DFT results

At the hybrid DFT (HSE06) level, a randomly mixed alloy of ZnSnₓSi₁₋ₓP₂ (x = 0.5) (I-42d) shows a calculated band gap of 1.95 eV.

At the r²SCAN+U level, FeGaMgNiO₅ (Cm) shows a net moment of 0.22 μB/atom.

At the r²SCAN+rVV10 level, Ba2Sr3As3 (P63/mcm) shows an electrons outside the atoms per formula unit of 0.33.

At the r²SCAN+rVV10 level, Hf₀.₅₂Sc₀.₄₈O₁.₀₉N₀.₄₅ glass (remark: a learned potential made the glass) shows an electronic dielectric constant of 5.22 and a static dielectric constant of 23.0.

According to r²SCAN+rVV10, the (010) surface plane of Au₂O₇Se₂ (Pcca) has a surface energy of 0.14 J/m2.

At the DFT (r2SCAN) level, Al₃RhSr₂ (P6₃/mmc) shows an interband ε2 (3 eV) of 11 and an interband ε2 (5 eV) of 5.6.

According to r²SCAN+rVV10, Ba₂CuRh (R3m) has an interband ε2 (0.5 eV) of 52, an interband ε2 (0.75 eV) of 34, an interband ε2 (1 eV) of 22, an interband ε2 (1.25 eV) of 13, an interband ε2 (1.5 eV) of 11 and an interband ε2 (2 eV) of 12.

According to r²SCAN+rVV10, C₁₆H₁₆Cl₂N₄O₆ (P-1) has an elastic constant (C45) of -5.0 GPa, an elastic constant (C46) of -0.5 GPa and an elastic constant (C56) of 1.9 GPa.